[r2SCAN+U] O6ReSr2Ti in I4/m: cell volume = 244.8 Å³, number of formula units Z = 2